Zr2V4Co3C3 (C2/c)
functional: DFT-r2SCAN
E_f: -0.50 eV atom⁻¹

Cu3(PF6)F6 (Im-3m, #229)
functional: DFT-r2SCAN
E_f: -2.10 eV atom⁻¹

BiSbSSe2 (C2/m, #12)
functional: HSE06+D3(BJ)
E_f: -0.36 eV atom⁻¹

CaCu3Ga2Nb2O12 (Pn-3, #201)
functional: DFT-r2SCAN
E_f: -2.11 eV atom⁻¹

KNaLiAs (R3m, #160)
functional: DFT-r2SCAN
E_f: -0.58 eV atom⁻¹

Ba2SrAl2As4 (C2/m, #12)
functional: PET-MAD-S 1.6 (machine-learned potential)
E_f: -1.15 eV atom⁻¹

Sc2Co2Si (Immm)
functional: DFT-r2SCAN
E_f: -0.51 eV atom⁻¹

LaSbS3 (P21/c, #14)
functional: r2SCANh
E_f: -1.43 eV atom⁻¹

La6N2Se3S (C2/m)
functional: DFT-r2SCAN
E_f: -2.02 eV atom⁻¹

Y3AlSi2 (Pnma)
functional: DFT-r2SCAN
E_f: -0.73 eV atom⁻¹

LuRu3B (Pm-3m)
functional: SevenNet-l3i5 (machine-learned potential)
E_f: -0.35 eV atom⁻¹

GaSn2Bi (I-42d, #122)
functional: r2SCAN+rVV10
E_f: 0.05 eV atom⁻¹